Calculated properties

According to DFT (r2SCAN), CaScS2F (P4/nmm) has an rms displacement of F along c at 298 K of 0.104 angstrom and a u_rms,⊥c(F, 298 K) of 0.089 angstrom.
At the r2SCAN+U level, Fe2YBa3O9 (P3m1) shows an rms displacement of Ba along c at 298 K of 0.103 angstrom, a u_rms,⊥c(Ba, 298 K) of 0.084 angstrom, an rms displacement of Y along c at 298 K of 0.060 angstrom, a u_rms,⊥c(Y, 298 K) of 0.063 angstrom, an rms displacement of Fe along c at 298 K of 0.060 angstrom and a u_rms,⊥c(Fe, 298 K) of 0.062 angstrom.
According to r2SCAN+rVV10, CuP4Se4I (Cmce) has a root mean square displacement (RMSD) of Se along the crystallographic a axis at 298 K of 0.129 angstrom, a square root of the b-axis mean-square displacement of Se at 298 K of 0.164 angstrom, an rms displacement of Se along c at 298 K of 0.145 angstrom, a root mean square displacement (RMSD) of I along the crystallographic a axis at 298 K of 0.135 angstrom, a square root of the b-axis mean-square displacement of I at 298 K of 0.148 angstrom and an rms displacement of I along c at 298 K of 0.167 angstrom.
According to DFT (r2SCAN), strontium selenate (SrSeO4) (Cmcm) has a root mean square displacement (RMSD) of Sr along the crystallographic a axis at 298 K of 0.108 angstrom, a square root of the b-axis mean-square displacement of Sr at 298 K of 0.085 angstrom, an rms displacement of Sr along c at 298 K of 0.093 angstrom, a root mean square displacement (RMSD) of Se along the crystallographic a axis at 298 K of 0.098 angstrom, a square root of the b-axis mean-square displacement of Se at 298 K of 0.080 angstrom and an rms displacement of Se along c at 298 K of 0.093 angstrom.